Computed values

| Compound | Space group | Method | Remark | Result |
|---|---|---|---|---|
| AlPO4 (aluminum phosphate) | I-4, tetragonal | r2SCAN | - | unit-cell volume 185.3 Å³; number of formula units Z 2 |
| InBa | Pm-3m, cubic | HSE06 | - | unit-cell volume 77.93 Å³; number of atoms in the cell 2 |
| ZrBi2SrO6 | R3, rhombohedral | r2SCAN | - | unit-cell volume (hexagonal axes) 476.1 Å³; number of formula units Z 3 |
| PtGeF6 | Fm-3m, cubic | r2SCAN | - | unit-cell volume 513.3 Å³; number of atoms in the cell 32 |
| Pd3B2 | R-3c | PBEsol | - | unit-cell volume (hexagonal axes, 30 atoms) 349.9 Å³; volume per atom 11.66 Å³ |
| NiMnSb | P6_3/mmc, hexagonal | r2SCAN | - | unit-cell volume 93.24 Å³; number of formula units Z 2 |
| Al4MoTi | Amm2, orthorhombic | PBE | - | unit-cell volume (12 atoms) 186.4 Å³ |
| MoCrV10 | C2/m, monoclinic | HSE12s | doubtful: it relaxed to a cell whose proportions differ from the given one's by over 8% | unit-cell volume 312.7 Å³; number of formula units Z 2; volume per atom 13.03 Å³ |
| RbFeS2O8 | C2/m, monoclinic | r²SCAN+U | - | unit-cell volume (24 atoms) 349.0 Å³ |
| AgTl3F6 | C2/m, monoclinic | r2SCAN | - | unit-cell volume (Z = 2) 356.4 Å³; volume per atom 17.82 Å³ |
| AlTlTi4C2 | P-6m2, hexagonal | r2SCAN | - | unit-cell volume (Z = 1) 116.6 Å³ |
| GdPd | Cmcm | optB88-vdW | - | unit-cell volume 184.0 Å³; number of formula units Z 4; volume per atom 23.00 Å³ |
| NbTiCrO6 | P312, trigonal | r2SCAN | - | unit-cell volume (9 atoms) 93.51 Å³; volume per atom 10.39 Å³ |
| AuCdSeCl | C2/m, monoclinic | r²SCAN+rVV10 | - | unit-cell volume 387.8 Å³; number of formula units Z 4 |
| brunogeierite (GeFe2O4) | - | PET-OMat-S (machine-learned potential) | - | unit-cell volume 619.1 Å³; number of atoms in the cell 56 |
| AuSbSe2 | R3m | MACE-MPA-0 (machine-learned potential) | - | unit-cell volume (hexagonal axes) 323.1 Å³; number of atoms in the cell 12 |
| BeNa24Te7F12 | P3m1, trigonal | r2SCAN | - | unit-cell volume (44 atoms) 833.4 Å³ |
| MoGeSi | P21/m | PET-OMAD-S (machine-learned potential) | - | unit-cell volume 176.2 Å³; number of atoms in the cell 12 |
| WIn2PO8 | Cmmm | PBEsol | - | unit-cell volume (24 atoms) 263.7 Å³ |
| Se5O | C2 | MACE-MPA-0+D3(BJ) (machine-learned potential) | - | unit-cell volume 321.7 Å³; number of atoms in the cell 12 |
| TaTi5Sb2 | P-4m2, tetragonal | r2SCAN | - | unit-cell volume (8 atoms) 142.1 Å³ |
| Hg3SSe2 | Cmc21 | r2SCAN | - | unit-cell volume 680.5 Å³; number of atoms in the cell 24 |
| Ba3BO3P | P6_3/mmc, hexagonal | r2SCAN | - | unit-cell volume (Z = 2) 358.7 Å³ |
| zincblende gallium antimonide | F-43m, cubic | SCAN | - | unit-cell volume (8 atoms) 230.1 Å³; volume per atom 28.76 Å³ |
| AgRbI2O6 | Pm, monoclinic | r2SCAN | - | unit-cell volume 184.5 Å³; number of atoms in the cell 10 |
| PdTe2 | Pa-3 | rev-vdW-DF2 | - | unit-cell volume 293.5 Å³; number of formula units Z 4 |
| MgCu2-type dysprosium dialuminide | - | r2SCAN | - | unit-cell volume (24 atoms) 479.8 Å³ |
| Sc5Ag4Al | P4/mmm | r2SCAN | - | unit-cell volume 198.2 Å³; number of atoms in the cell 10 |
| LiK2CsCl4 | Cmmm, orthorhombic | MACE-MPA-0 (machine-learned potential) | - | unit-cell volume 491.2 Å³; number of formula units Z 2 |
| Cu2ZnGeTe4 | Ama2 | SevenNet-l3i5 (machine-learned potential) | - | unit-cell volume 906.5 Å³; number of formula units Z 4 |
| Fe4V9B2 | Cmmm, orthorhombic | r2SCAN | - | unit-cell volume 352.8 Å³; number of atoms in the cell 30; volume per atom 11.76 Å³ |
| GeSiS4 | I-4, tetragonal | SCAN | - | unit-cell volume (12 atoms) 277.3 Å³ |